When the point defect Li_{i} in strontium calcium germanide (SrCaGe) (Pnma) is calculated with the study of a defect (r2SCAN+rVV10, against HSE06's band edges), the defect formation energy for a midgap Fermi level, minimized over the allowed atomic chemical potentials is 0.71 eV and the interstitial E_f at EF = Eg/2 (elemental chemical potential) is 0.71 eV.
We ran MGGAC on NaCuSe (Cmcm) (at 4 GPa) and found that its calculated bandgap energy is 1.77 eV.
We ran HSE06 on NdTmH2Br4 (P-6m2) (remark: 4f levels left out) and found that its calculated bandgap energy is 4.35 eV.
We ran PBEsol+SOC on barium antimonide (Ba2Sb) (I4/mmm) and found that its plasma energy ħω_p is 2.2 eV, its vF,rms is 0.31 ×10⁶ m/s, its spin-summed density of states at the Fermi energy is 0.79 per eV per atom, its total e–ph coupling constant is 0.78, its electron-phonon coupling parameter for transport is 0.79 and its phonon energy at which the cumulative transport electron-phonon coupling reaches half its total is 5.8 meV.
When the (010) surface of HoRuSi2 (P21/m) is calculated with r2SCAN, the vacuum work function is 4.17 eV.
When Ni3VO4(AsO4) (C2/m) is calculated with r2SCAN+U, the me*[100] is 12 m_0 and the me* along b is 21 m_0.
We ran r2SCAN on the point defect Ca_{Y} in orthorhombic perovskite LaYO3 (1 in 8) and found that its cell length a is 6.094 Å, its b-axis length is 8.547 Å, its c lattice constant is 5.877 Å, its ⟨dNN⟩ (dopant site, 6-fold coordination) is 2.319 Å and its volumetric strain based on volume per atom is 0.191 %.
We ran r2SCAN+SOC on intermetallic CrCo2Pt (P4/mmm) and found that its local orbital moment on Cr for spin quantisation along the c axis is 0.023 Bohr magnetons, its local orbital moment on Co for spin quantisation along the c axis is 0.081 Bohr magnetons, its local orbital moment on Pt for spin quantisation along the c axis is 0.056 Bohr magnetons, its orbital magnetic moment of chromium with spins along the a axis is 0.007 Bohr magnetons and its orbital magnetic moment of platinum with spins along the a axis is 0.040 Bohr magnetons.
When GaAlB2P4 (Amm2) (on the lattice of GaAlB2As4) is calculated with HSE06, the lowest zone-centre optic mode frequency (negative when imaginary) is 120.4 cm^-1.
When MgRuSi4 (I4/mcm) is calculated with r2SCAN, the electric field gradient (EFG) Vzz at magnesium nuclei is -2.78 ×10²¹ V/m², the electric field gradient asymmetry η at the magnesium nucleus is 0.00, the Mg NQCC (absolute value) is 13.4 MHz, the highest ν_NQR(Mg) is 4.01 MHz, the electric field gradient (EFG) Vzz at ruthenium nuclei is 2.06 ×10²¹ V/m² and the electric field gradient asymmetry η at the ruthenium nucleus is 0.00.
We ran r2SCAN+rVV10 with HSE06 band edges on the point defect V_{O} in inverse perovskite Sr3SnO (remark: further charges may be stable) and found that its number of singly occupied orbitals in the +1 charge state is 1 and its number of singly occupied orbitals in the 0 charge state is 0.00.
We ran r2SCAN on Mo3Sb7 (Im-3m) (+1% uniaxial strain along [001]) and found that its ρ_calc is 8.478 g/cm^3, its average nearest-neighbor distance ⟨dNN⟩ is 2.813 Å, its shortest Mo–X distance (X in the first shell) is 2.799 Å, its distance from molybdenum to the furthest atom in its first coordination sphere is 3.089 Å and its strain averaged over the two transverse directions is -0.332 %.
We ran HSE06+SOC on indium selenide (InSe) (I4/mmm) and found that its thermopower S (undoped, T = 300 K) is -13 μV K⁻¹, its thermopower S (undoped, T = 600 K) is -32 μV K⁻¹ and its thermopower S (undoped, T = 900 K) is -42 μV K⁻¹.
We ran HSE06+SOC on electrons in YBi(PO4)2 (I-4m2) and found that its S at carrier concentration 1e+18 cm⁻³ and T = 600 K is -720 μV K⁻¹, its S at carrier concentration 1e+19 cm⁻³ and T = 600 K is -522 μV K⁻¹, its S at carrier concentration 1e+20 cm⁻³ and T = 600 K is -327 μV K⁻¹ and its S at carrier concentration 1e+21 cm⁻³ and T = 600 K is -152 μV K⁻¹.
We ran HISS on the point defect V_{Cl}^× (2-fold site) in Cd3AsCl2Br (Pm) (28-atom cell) and found that its calculated HOMO-LUMO gap is 1.065 eV, its total spin moment per cell is 1 Bohr magnetons and its maximum spin magnetic moment on a single atom is 0.144 Bohr magnetons.
We ran HSE06 on K2Cu2USe4 (C2/m) and found that its calculated Eg (direct) is 1.69 eV.
When Ba2YAgO4 (P4/mmm) (at 20 GPa) is calculated with PET-OMat-S (machine-learned potential), the atomic volume is 17.2 A^3/atom.
We ran r2SCAN on yttrium indium silicide (Y2In3Si) (Pmm2) and found that its formation energy per atom is -0.46 eV per atom.
We ran r2SCAN on intermetallic Sc2MgAu4Ga (R-3m) and found that its imaginary part of the interband dielectric function at 3 eV is 11 and its imaginary part of the interband dielectric function at 5 eV is 7.9.
We ran r2SCAN on titanium nickel nitride (Ti6Ni2N) (C2/m) and found that its imaginary part of the interband dielectric function at 0.5 eV is 64, its imaginary part of the interband dielectric function at 0.75 eV is 52, its imaginary part of the interband dielectric function at 1 eV is 43, its imaginary part of the interband dielectric function at 1.25 eV is 38, its imaginary part of the interband dielectric function at 1.5 eV is 31 and its imaginary part of the interband dielectric function at 2 eV is 21.
When Li4InSbO6 (C2) is calculated with r2SCAN, the mean Bader effective charge QB of Li is 0.91 e, the mean Bader effective charge QB of In is 1.91 e, the mean Bader effective charge QB of Sb is 2.98 e and the mean Bader effective charge QB of O is -1.42 e.
We ran r2SCAN on Pt2ZnAlGeSi (Pnma) and found that its formation energy per atom is -0.60 eV per atom.
We ran r2SCAN+SOC on holes in intermetallic Sr5Sn3 (I4/mcm) (remark: The undoped crystal's own electrons and holes change the coefficient by 10 μV/K or more up to 10²¹ per cm³ at 300 K, up to 10²¹ at 600 K and up to 10²¹ at 900 K, and the second set's often at heavier doping and lower temperature too. Those values, of which some even have their sign reversed, hang on the overlap, and on giving electrons and holes the same relaxation time. r2SCAN can close a real gap. HSE06 gives these bands no gap) and found that its S at carrier concentration 1e+18 cm⁻³ and T = 600 K is -47 μV K⁻¹, its S at carrier concentration 1e+19 cm⁻³ and T = 600 K is -45 μV K⁻¹, its S at carrier concentration 1e+20 cm⁻³ and T = 600 K is -32 μV K⁻¹ and its S at carrier concentration 1e+21 cm⁻³ and T = 600 K is 45 μV K⁻¹.
We ran r2SCAN on pyrochlore Dy2V2O7 and found that its formation energy per atom is -3.27 eV per atom.
When the point defect Sn_{In} (11-fold site) in intermetallic Cu2In3 (P-3m1) (1 in 18) is calculated with HSE06, the DOS within ~0.4 eV of EF is 0.286 states/eV per atom.
We ran r2SCAN+SOC on holes in BaGa2(P2O7)2 (P-1) (remark: The holes are so heavy that they may hop rather than move in bands, which the calculation assumes) and found that its S at carrier concentration 1e+18 cm⁻³ and T = 900 K is 809 μV K⁻¹, its S at carrier concentration 1e+19 cm⁻³ and T = 900 K is 610 μV K⁻¹, its S at carrier concentration 1e+20 cm⁻³ and T = 900 K is 412 μV K⁻¹ and its S at carrier concentration 1e+21 cm⁻³ and T = 900 K is 214 μV K⁻¹.
We ran r2SCAN on GaRuO3 (P21/c) and found that its ρ_calc is 7.12 g/cm^3, its decomposition energy (negative if stable) is 107 meV/atom, its cohesive energy Ec is 5.00 eV per atom and its D(EF) is 0.24 per eV per atom.
We ran r2SCAN on cesium platinum selenide (Cs2Pt3Se4) (Fmmm) and found that its ρ_calc is 7.19 g/cm^3, its decomposition energy (negative if stable) is -18 meV/atom and its cohesive energy Ec is 4.01 eV per atom.
When barium gold oxide (BaAuO2) (C2/m) is calculated with r2SCAN shifted to the HSE06 gap, the n∞ is 2.25, the clamped-ion dielectric permittivity ε(∞) is 5.05, the index of refraction at 589 nm is 2.36, the birefringence in the long-wavelength limit is 0.324, the double refraction for 589 nm light is 0.410 and the Abbe value is 14.
When GeMo2N4 (Cm) is calculated with r2SCAN, the ρ_calc is 7.04 g/cm^3, the decomposition energy (negative if stable) is 37 meV/atom and the cohesive energy Ec is 5.29 eV per atom.
We ran r2SCAN+SOC on intermetallic FePt5 (P-62m) and found that its MAE per unit volume is -5.05 MJ/m³, its E_MCA is -2.8 meV per magnetic atom and its spin contribution to the magnetization is 0.69 T.
We ran LDA on Zn2SiO4 phase II (remark: doubtful: it includes the strain energy of another functional's geometry) and found that its formation energy per atom is -2.34 eV per atom. As measured, Zn2SiO4 (R-3) has a formation enthalpy of -2.4233 eV/atom (298 K).